{"compound": "AlGaSb2", "space_group": "P-4m2, #115", "method": "r2SCAN+rVV10", "300 K volume [Å3/atom]": 29.01, "density at 300 K [g/cc]": 4.87, "B_static [GPa]": 57, "K(T = 0 K) [GPa]": 56, "K(T = 300 K) [GPa]": 55, "heat capacity at constant pressure (T = 300 K) [J/(mol K)]": 93.2}
{"compound": "Cu2OSe", "space_group": "Cmcm, #63", "method": "DFT (r2SCAN)", "energy above the convex hull [meV per atom]": 88, "cohesive energy per atom [eV per atom]": 3.69, "Fermi-level density of states [per eV per atom]": 0.43, "band value of the electronic specific heat coefficient [mJ/(mol K²)]": 4.08, "D_calc [g/cc]": 6.65}